Computed values

Q: What does r2SCAN+SOC give for a (110)-oriented surface of CeSi₂ [I4₁/amd] (8.6 Å film) (remark: doubtful: it includes the strain energy of another functional's geometry)?
A: The surface energy per unit area is 1.0 J m-2.

Task: estimate the r2SCAN result for NiBiTe [Pmn2₁].
Answer: 5s orbital population per Te atom (occupied states) 1.9, occupied Te 5s band centre relative to EF -11.86 eV, 5p orbital population per Te atom (occupied states) 4.3 and occupied Te 5p band centre relative to EF -3.68 eV